Simulation summary

Q: What does r²SCAN give for Mn3Zn [P4/mmm]?
A: The energy of formation is -0.03 eV/atom.

Task: estimate the r²SCAN result for Li7Fe2O2Cl9 [Immm].
Answer: density 2.52 g/cm³, energy above competing phases 18 meV/atom and cohesive energy 3.75 eV/atom

Task: estimate the DFT-LDA result for ScNbP2Br2 [Pm].
Answer: calculated smallest direct gap 0.823 eV

Q: What does r²SCAN+rVV10 give for ThCl2F2 [P21/m]?
A: The net moment is 0.00 μB/atom.